Crystal; Space group; System; Theory; Remark; Result; experiment
ScGa2N3; Imm2; -; AM05; -; "relative permittivity εr (electronic contribution, averaged over directions) 6.345; orientationally averaged refractive index in the long-wavelength limit 2.519"; -
Cs2Pb2UTe6; C2/m; -; HSE06; -; "calculated smallest valence-to-conduction band separation at the same k-point 1.44 eV; calculated Eg^SOC 1.05 eV; calculated direct gap Eg,dir with spin-orbit coupling included 1.13 eV"; -
NH4OCN; P4/nmm; -; r2SCAN+rVV10; -; ΔEf -0.5 eV/atom; formation enthalpy = -0.405 eV/atom (cyanate, single crystal)
Hf3SnO8; P2; -; DD-r2SCANH with spin-orbit coupling; -; calculated energy band gap 6.5 eV; -
AlPSeS3; P1; -; r2SCAN shifted to the HSE06 gap; -; "energy at which direct absorption first reaches 1 per micrometre 3.66 eV; calculated optical absorption onset relative to Eg 0.63 eV; energy at which direct absorption first reaches 10 per micrometre 4.57 eV; direct absorption coefficient at 589 nm 0.00 per μm; ideal solar cell efficiency for a 0.5 μm thick absorber with direct absorption only 0.9 %"; -
ZrVNbN3; P3m1; -; revTPSS; doubtful: it includes the strain energy of another functional's geometry; ΔEf -1.2 eV/atom; -
Sc2VRe3; R-3m; -; r²SCAN; the magnetic order is undecided; total magnetic moment per atom 0.0 μB/atom; -
LiVHP3O10; P2/c; -; r2SCAN+U; -; magnetic moment on the vanadium atom 1.55 μB; -
Pt5Al3; Cmmm; -; PBEsol; -; min. optical phonon freq. at Γ (imag. as negative) 44.49 cm⁻¹; -
Cs3Fe2Cl9; P-3m1; -; r2SCAN+U+rVV10; "has imaginary modes; without LO-TO splitting"; ω_max(Γ) 334 cm⁻¹; -
BaLaAu2Zn2; P-3m1; -; r²SCAN; -; "ε2^inter(0.5 eV) 68; ε2^inter(0.75 eV) 58; ε2^inter(1 eV) 45; ε2^inter(1.25 eV) 23; ε2^inter(1.5 eV) 16; ε2^inter(2 eV) 8.6"; -
SrLaAu2; P4/mmm; -; r²SCAN; -; "avg. Bader charge (Sr) 1.35 e; avg. Bader charge (La) 1.51 e; avg. Bader charge (Au) -1.43 e"; -
Al3NP2; P-4m2; ε_[001] = +3%, uniaxial; HSE06; -; calculated energy band gap 0.9 eV; -
GeS; P21/m; T/K = 300; r2SCAN+rVV10; -; "third-order anharmonic force in classically sampled thermal configurations as a percent of the harmonic force 19; % of heat-carrying phonon scattering from 4ph processes 7; percentage contribution of tunneling to thermal conductivity 2"; -
MgZn2O3; Cmc21; temperature: 300, mass of: Mg, mass: 65.4; Boltzmann equation in r2SCAN, with Mg's mass set to 65.4; -; "Tr(κph)/3 at room temperature from the phonon Boltzmann equation at the r2SCAN level, with one atomic species assigned a different mass 43.58 W/(m·K); r2SCAN Boltzmann-transport lattice thermal conductivity κl along the best-conducting direction at room temperature after mass substitution on one element 49.62 W/(m·K); lattice thermal conductivity along the least conductive direction at room temperature (BTE, r2SCAN, one element's atomic mass modified) 40.25 W/(m·K); lattice thermal conductivity anisotropy κ_max/κ_min at room temperature with one element's mass changed (BTE, r2SCAN) 1.23; orientationally averaged lattice thermal conductivity κl at room temperature with monoisotopic elements and mass substitution on one species (Peierls–Boltzmann equation, r2SCAN) 48.56 W/(m·K); average phonon linewidth-to-frequency ratio at room temperature from the r2SCAN Boltzmann transport equation with the mass of one element modified 0.75 %"; -
titanium nitride (001) on ruthenium dioxide (110) (rutile type); -; -; r2SCAN+rVV10; this method failed its lab check; "work of interfacial separation per unit area 2.50 J m-2; work of adhesion (lesser of the work of separation and twice the metal surface energy) 2.50 J m-2; equilibrium contact angle 66 degrees"; -
Cd2NiO3; P-3m1; -; SevenNet-l3i5 (machine-learned potential); without LO-TO splitting; ω_max(Γ) 463 cm⁻¹; -
Na2Pb2O3; C2/m; -; r2SCAN+rVV10; -; volume 17 Å³/atom; -
Sc2InN3; P-3m1; +0.5% uniaxial strain along [0001]; DD-PBE0; -; calculated energy band gap 1.7 eV; -
AgRuH2Cl8; P-1; 99Ru Mössbauer spectrum; r2SCAN+rVV10; -; "isomer shift at Ru nuclei with respect to a metallic Ru absorber -0.22 mm/s; e²qQ for Ru 0.27 mm/s; ruthenium electric field gradient (Vzz) 3.48 ×10²¹ V/m²; η of the EFG at Ru 0.42"; -
Tl2TaSCl5; I4mm; -; BLYP; -; volume 32 Å³/atom; -
Ta2Si3C4Ge; I-4m2; (110) biaxial strain, ε = -4.5%; PBEsol; -; min. optical phonon freq. at Γ (imag. as negative) 32.94 cm⁻¹; -
Y2B5; P21/c; -; r²SCAN; -; "shear modulus 103 GPa; Young's modulus 244 GPa; Poisson's ratio (μ) 0.19; density 4.41 g/cc; hydrostatic bulk modulus 129 GPa; universal elastic anisotropy (AU) 1.1"; -
HfAu4; I4/m; -; PBEsol; -; ΔEf -0.4 eV/atom; -